crystal & space group & case & method & remark & result \\
\hline
m-hafnium(IV) oxide & - & Sn dopant on a Hf site paired with a Ta dopant on a Hf site & PBE0 & - & binding energy (positive if they attract) (Sn_Hf(0) + Ta_Hf(+1) → Sn_Hf–Ta_Hf(+1)) 0.10 eV; binding energy (positive if they attract) (Sn_Hf(-2) + Ta_Hf(+1) → Sn_Hf–Ta_Hf(-1)) 0.60 eV \\
monoclinic zirconium(IV) oxide & - & Ga dopant on a Zr site paired with a Hf dopant on a Zr site & hybrid DFT (HSE06) & the host may rearrange around Ga_Zr–Hf_Zr(+2); the host may rearrange around Ga_Zr(+2) & binding energy (positive if they attract) (Fermi level at the host's own trapped hole's level) -0.01 eV \\
wurtzite aluminium nitride & - & Ti dopant on an Al site paired with an Y dopant on an Al site & DFT (r2SCAN) & - & binding energy (positive if they attract) (Ti_Al(+1) + Y_Al(0) → Ti_Al–Y_Al(+1)) 0.13 eV; binding energy (positive if they attract) (Ti_Al(0) + Y_Al(0) → Ti_Al–Y_Al(0)) 0.19 eV; binding energy (positive if they attract) (Ti_Al(-1) + Y_Al(0) → Ti_Al–Y_Al(-1)) 0.29 eV \\
ordered Hf₀.₅Zr₀.₅O₂ & Pc & Ga dopant on a Hf site paired with a Ta dopant on a Hf site, chemically ordered alloy & DFT (r2SCAN) & - & binding energy (positive if they attract) (Ga_Hf(0) + Ta_Hf(+1) → Ga_Hf–Ta_Hf(+1)) 0.23 eV; binding energy (positive if they attract) (Ga_Hf(-1) + Ta_Hf(+1) → Ga_Hf–Ta_Hf(0)) 0.35 eV; binding energy (positive if they attract) (Ga_Hf(-1) + Ta_Hf(0) → Ga_Hf–Ta_Hf(-1)) 0.08 eV; binding energy (positive if they attract) (Ga_Hf(-1) + Ta_Hf(-1) → Ga_Hf–Ta_Hf(-2)) 0.07 eV \\
4H-SiC & P63mc & N on C's site next to N on C's site & hybrid DFT (HSE06) & - & binding energy (positive if they attract) (N_C(+1) + N_C(+1) → N_C–N_C(+2)) -0.48 eV; binding energy (positive if they attract) (N_C(+1) + N_C(+1) + 2 e⁻ → N_C–N_C(0)) 0.15 eV \\
alpha-quartz GeO2 & P3121 & P on Ge's site next to a vacancy of O & PBE0 & P_Ge–v_O(+3) has rearranged away from the named sites; P_Ge–v_O(+3) may not be converged & binding energy (positive if they attract) (P_Ge(+1) + v_O(+2) → P_Ge–v_O(+3)) -0.97 eV \\
hexagonal gallium mononitride & - & C dopant on a Ga site paired with a Mg dopant on a Ga site & DFT (r2SCAN) & - & binding energy (positive if they attract) (C_Ga(+2) + Mg_Ga(-1) → C_Ga–Mg_Ga(+1)) 1.40 eV; binding energy (positive if they attract) (C_Ga(+1) + Mg_Ga(-1) → C_Ga–Mg_Ga(0)) 0.71 eV \\
diamond cubic elemental silicon & Fd3̄m & substitutional Sn paired with the Cu interstitial & DFT (r2SCAN) & - & binding energy (positive if they attract) (Sn_Si(0) + Cu_i(+1) → Sn_Si–Cu_i(+1)) 0.04 eV; binding energy (positive if they attract) (Sn_Si(0) + Cu_i(0) → Sn_Si–Cu_i(0)) 0.01 eV \\
BN & F-43m & Be on B's site next to Be on B's site & hybrid DFT (HSE06) & - & binding energy (positive if they attract) (Be_B(-1) + Be_B(-1) + h⁺ → Be_B–Be_B(-1)) 0.56 eV; binding energy (positive if they attract) (Be_B(-1) + Be_B(-1) → Be_B–Be_B(-2)) -0.80 eV \\
α-quartz silicon(IV) oxide & - & Mg dopant on a Si site paired with a Zr dopant on a Si site & hybrid DFT (HSE06) & - & binding energy (positive if they attract) (Fermi level at mid-gap) -0.01 eV; binding energy (positive if they attract) (Fermi level at the conduction band's bottom) -0.29 eV \\
hafnon (hafnium(IV) silicate) & - & N dopant on an O site paired with a P dopant on a Si site & hybrid DFT (HSE06) & N_O–P_Si(+5) may not be converged & binding energy (positive if they attract) (N_O(+4) + P_Si(+1) → N_O–P_Si(+5)) -0.74 eV \\